Calculated properties

compound & space group & system & method & remark & result \\
\hline
Hf3Ir2In3 & P-62m & - & r2SCAN & - & volume per atom 19.7 Å³/atom \\
P63/mmc Mg(0001) on Fm-3m BaTe(100) & - & - & r2SCAN+rVV10 & this method failed a lab check: work of separation & work of interfacial separation 0.458 J/m^2 \\
orthorhombic VCr$_2$C & Cmcm, #63 & - & r2SCAN & - & RMS atomic displacement (V, a axis, 298 K) 0.053 Å; RMS atomic displacement (V, b axis, 298 K) 0.063 Å; r.m.s. amplitude of thermal vibration of V along the c-axis at T = 298 K 0.068 Å; RMS atomic displacement (Cr, a axis, 298 K) 0.052 Å; RMS atomic displacement (Cr, b axis, 298 K) 0.054 Å; r.m.s. amplitude of thermal vibration of Cr along the c-axis at T = 298 K 0.050 Å \\
tetragonal AgGa$_3$As$_2$Te$_2$ & P$\bar{4}$m2, #115 & neutral Va$_{\mathrm{Ga}}$ defect, Ga-rich & r2SCAN+rVV10 & - & E$_f$ 1.71 eV \\
monoclinic SrCa$_2$(TeO$_3$)$_3$ & P2$_1$, #4 & - & r2SCAN shifted to the HSE06 gap & - & n(589 nm) at 33° from the a axis 1.83; refractive index n for 589 nm light polarised at 13° to the c axis 1.88; refractive index n$_b$ at 589 nm 1.91 \\
C17H15NO & P-1 & - & r2SCAN+rVV10 & - & hole mass 13° off the (010) normal 7.1 m0; m$_h$* (26° from a*) 18 m0; hole mass 7° off [101] 25 m0 \\
cubic ZrMnRhGe & F$\bar{4}$3m, #216 & - & revPBE0 & - & calculated energy band gap 1.62 eV \\
hexagonal SrNi$_6$Ga$_4$ & P$\bar{6}$m2, #187 & - & r2SCAN & - & PDOS(E$_F$) of strontium 4d orbitals per eV per atom of Sr 0.42; PDOS(E$_F$) of nickel 3d orbitals per eV per atom of Ni 0.60; PDOS(E$_F$) of gallium 4s orbitals per eV per atom of Ga 0.053; PDOS(E$_F$) of gallium 4p orbitals per eV per atom of Ga 0.35 \\
silicon aluminum yttrium oxynitride glass (Si$_{0.52}$Al$_{0.35}$Y$_{0.13}$O$_{1.392}$N$_{0.246}$) & - & - & r2SCAN & a learned potential made the glass & low-frequency dielectric constant 8.000 \\
TlSr2MoReTcO12 & C2/c & - & r2SCAN & the magnetic order is undecided & largest atomic magnetic moment 0.41 Bohr magnetons; net magnetization 0.04 T; energy by which FM order is favored over the best competing order 0.0 meV per magnetic atom \\
rhombohedral Sr$_3$Sb$_2$O$_8$ & R$\bar{3}$m, #166 & - & MACE-MPA-0 (machine-learned potential) & - & lowest optical phonon frequency at Γ (imaginary shown as negative) -109.4 cm⁻¹ \\
orthorhombic SrPdGe$_2$ & Cmcm, #63 & - & r2SCAN & - & average Sr Bader charge 1.40 e; average Pd Bader charge -0.79 e; average Ge Bader charge -0.30 e \\
AlTi2N3 & P63mc & - & r2SCAN & - & theoretical density 4.61 g/cm^3; energy relative to competing phases 128 meV atom⁻¹; E$_{coh}$ per atom 6.27 eV per atom; electronic density of states at the Fermi level N(E$_F$) 0.28 per eV per atom \\
CsSnI$_2$Br perovskite & P4/mmm, #123 & - & r2SCAN+rVV10 & - & density of states effective mass for electrons 0.52 m0; effective conduction band density of states (300 K) 9.4e+18 per cm³; CB1–CB2 separation 0.00 eV; effective hole mass 0.040 m0; hole DOS effective mass 0.036 m0; effective density of states in the valence band at 300 K 1.7e+17 per cm³ \\
Mg3Sb2 & P-3m1 & - & r2SCAN and r2SCAN+rVV10 & - & electronic part of the relative permittivity (ε$_{el}$) 11.3; phonon contribution to the static permittivity 14.0; refr. index 3.36; refractive index anisotropy (Δn) 0.215; sub-bandgap reflectance 0.293; α$_{el}$ 23.9 Å³ per formula unit \\
monoclinic Cd$_2$Pt$_6$Si & C2/m, #12 & - & HISS & - & calculated energy band gap 0.00 eV \\